formula, symmetry, method, result
Tl₂TeI₆, P2₁/c, r²SCAN+rVV10, binding energy per atom relative to free atoms 2.20 eV atom⁻¹
PaOTeI, R3m, r²SCAN+rVV10, energy above hull (E_hull) 11 meV per atom; cohesive energy per atom 5.48 eV atom⁻¹; volumetric mass density 7.98 g/cc; formation energy per atom including spin-orbit coupling -2.079 eV atom⁻¹
Fr₂NaCeF₆, Fm3̄m, r²SCAN+U shifted to the HSE06 gap, direct absorption edge (α = 10 μm⁻¹) 5.74 eV; direct absorption coefficient at 589 nm 0.00 per μm; ideal solar cell efficiency for a 0.5 μm thick absorber with direct absorption only 0.0 %
Ag₂GaBO₄, P2₁/c, DFT-r2SCAN, magnetic moment 0.00 μ_B/atom